DFT results

zinc selenide [Cmc2₁] by PET-OMAD-S (machine-learned potential) → volume of the unit cell (8 atoms) 179.0 Å³
YLaBa₈O₁₀ [P4] by DFT (PBEsol) → volume of the unit cell (Z = 1) 391.3 Å³
ZnGeN2 [R-3m] by PET-OMat-S (machine-learned potential) → volume of the unit cell (hexagonal axes) 118.2 Å³, number of formula units Z 3
Sc3Co2Ni [P4/mmm] by DFT (PBEsol) → volume of the unit cell (Z = 1) 88.71 Å³
C₁₇H₁₇N₃ [P1̄] by r²SCAN+rVV10 → volume of the unit cell 666.0 Å³, number of atoms in the cell 74
Mn₁₃Ge₂I₂₄ [P3̄1c] by r²SCAN+U+rVV10 → volume of the unit cell 2613 Å³, number of formula units Z 2
B₄N₃P [Cm] by DFT (r2SCAN) → volume of the unit cell 116.6 Å³, number of atoms in the cell 16, volume per atom 7.290 Å³
MgAl2B28 [P1] by hybrid DFT (HSE06) → volume of the unit cell 481.1 Å³, number of atoms in the cell 62, volume per atom 7.760 Å³
chalcopyrite cadmium silicon arsenide [I4̄2d] by DFT (PBE) → volume of the unit cell (Z = 4) 395.6 Å³
Mo₂Hf₂CN₂ [Imm2] by HISS → volume of the unit cell 168.0 Å³, number of formula units Z 2, volume per atom 12.00 Å³
BiCaAsO₆ [P312] by MACE-MPA-0+D3(BJ) (machine-learned potential) → volume of the unit cell (9 atoms) 119.5 Å³, volume per atom 13.27 Å³
1T-tin disulfide by r²SCAN+D4 → volume of the unit cell 69.78 Å³, number of atoms in the cell 3
Al₂PtCo₂Ti [Amm2] by DFT (r2SCAN) → volume of the unit cell (12 atoms) 157.6 Å³, volume per atom 13.14 Å³
SnGeS₄ [I4₁/a] by r²SCAN+D3(BJ)-ATM → volume of the unit cell 583.3 Å³, number of formula units Z 4
AuCaAs [P6₃mc] by mBEEF (remark: doubtful) → volume of the unit cell 135.1 Å³, number of atoms in the cell 6, volume per atom 22.52 Å³
Rh₂UAs₂ [P4/nmm] by DFT (r2SCAN) → volume of the unit cell (10 atoms) 179.8 Å³
Ge3Si3C2 [Pmm2] by MACE-MPA-0 (machine-learned potential) (remark: doubtful: it relaxed to a cell whose proportions differ from the given one's by over 8%) → volume of the unit cell 126.1 Å³, number of atoms in the cell 8
ZnSnMg₄O₆ [P2/m] by SevenNet-l3i5 (machine-learned potential) → volume of the unit cell (Z = 1) 131.9 Å³
La2ScBiO6 [Fm-3m] by LAK → volume of the unit cell (Z = 4) 633.3 Å³
body-centered cubic barium by DFT (PBE) → volume of the unit cell 127.1 Å³, number of atoms in the cell 2, volume per atom 63.56 Å³
CdSrFr₄Po₄ [I222] by r²SCAN+rVV10 → volume of the unit cell 1046 Å³, number of atoms in the cell 20
B₃N₂P [Imm2] by AM05 → volume of the unit cell 91.52 Å³, number of atoms in the cell 12, volume per atom 7.627 Å³
B2 MgLa by DFT (PBE) → volume of the unit cell (2 atoms) 62.47 Å³
YLuLi₂O₄ [I4̄m2] by PBE0 → volume of the unit cell (Z = 2) 197.8 Å³
Au₂VNb₂ [I4/mmm] by DFT (r2SCAN) → volume of the unit cell 167.9 Å³, number of atoms in the cell 10
WAg₂Ba₂Te₅ [P1] by DFT (r2SCAN) → volume of the unit cell (Z = 6) 1908 Å³, volume per atom 31.80 Å³
Mn₃Cl₂ [R3̄m] by r²SCAN+rVV10 → volume of the unit cell (hexagonal axes) 290.9 Å³, number of formula units Z 3
Zn5TeS4 [R3m] by r²SCAN+rVV10 → volume of the unit cell (hexagonal axes) 629.1 Å³, number of formula units Z 3, volume per atom 20.97 Å³
Bi₄Sb₂S₃ [P3̄m1] by HSE06+D3 → volume of the unit cell 256.5 Å³, number of formula units Z 1
Nb6CuAs2 [P-62m] by DFT (PBEsol) → volume of the unit cell (Z = 1) 147.4 Å³
HfCs₂Cl₄Br₂ [C2/m] by PET-OMAD-S (machine-learned potential) → volume of the unit cell (Z = 2) 569.7 Å³
NaMgGaS₃O₁₂ [R3c] by DFT (r2SCAN) → volume of the unit cell (hexagonal axes, 108 atoms) 1349 Å³